DFT results

* BiMgO5P (space group P21/c), temp. 600 K: DFT (r2SCAN) cubic forces at classical thermal displacements percent of harmonic 18, four phonon percent of heat carrying phonons scattering 14, tunnelling percent of conductivity 36
* SnHfCa2O6 (space group P21/c), temp. 600 K: DFT (r2SCAN) cubic forces at classical thermal displacements percent of harmonic 21, four phonon percent of heat carrying phonons scattering 14, tunnelling percent of conductivity 24
* La3MnGaS7 (space group P63), at 600 K: DFT (r2SCAN) cubic forces at classical thermal displacements percent of harmonic 26, four phonon percent of heat carrying phonons scattering 10, tunnelling percent of conductivity 28
* tristrontium diphosphide (space group Ia-3), temp. 600 K: r2SCAN+rVV10 cubic forces at classical thermal displacements percent of harmonic 27, four phonon percent of heat carrying phonons scattering 6, tunnelling percent of conductivity 19
* BaHf4P6O24 (space group R-3), temp. 300 K: DFT (r2SCAN) cubic forces at classical thermal displacements percent of harmonic 12
* SrTi4As6O24 (space group R-3), temp. 300 K: DFT (r2SCAN) cubic forces at classical thermal displacements percent of harmonic 15
* WVSe2S2 (space group P-6m2), temp. 300 K: r2SCAN+rVV10 cubic forces at classical thermal displacements percent of harmonic 13, four phonon percent of heat carrying phonons scattering 4, tunnelling percent of conductivity 0.00
* GeSiSe3 (space group C2/m), temp. 300 K: r2SCAN+rVV10 cubic forces at classical thermal displacements percent of harmonic 17, four phonon percent of heat carrying phonons scattering 10, tunnelling percent of conductivity 2